Calculated properties

When rhombohedral LaMoN3 (R3c, #161) is calculated with hybrid DFT (HSE06), the magnetic moment per formula unit is 0.00 μB.
When ZrW3Zn (P4mm) is calculated with DFT (r2SCAN), the total magnetic moment is 0.00 μB per formula unit.
When Nb2CAs MAX phase is calculated with DFT (r2SCAN), the total magnetic moment is 0.00 μB per formula unit.
When orthorhombic CrPd2Ni3P3 (Amm2, #38) is calculated with DFT (PBEsol) (remark: another spin order may be lower), the total magnetic moment is 1.46 μB/formula unit.
When rhombohedral RbTl2V3F12 (R-3m, #166) is calculated with r2SCAN+U, the net moment is 6.00 μB/formula unit.
We ran DFT (r2SCAN) on Mg2CuAg (P4/mmm) and found that its total spin moment is 0.00 μB per formula unit.
We ran DFT (r2SCAN) on orthorhombic TiIrO4 (Cmmm, #65) and found that its magnetic moment is 0.00 μB/formula unit.
We ran DFT (PBEsol) on tetragonal MnNb2O6 (P42/mnm, #136) (remark: other calculations of this phase find no net moment) and found that its total spin moment is 5.00 μB/formula unit.
When trigonal BaSrAu2Bi2 (P-3m1, #164) is calculated with r2SCAN+rVV10, the net moment is 0.00 μB/formula unit.
We ran hybrid DFT (HSE06) on orthorhombic Y7Ru2Te2 (Imm2, #44) (remark: the magnetic order is undecided) and found that its magnetic moment per formula unit is 1.41 μB.
When trigonal Ru3RhCo6 (P3m1, #156) is calculated with DFT (r2SCAN) (remark: another spin order may be lower), the net moment is 10.07 μB/formula unit.
We ran HSEsol on trigonal HgSb2O6 (P-31m, #162) and found that its net moment is 0.00 μB/formula unit.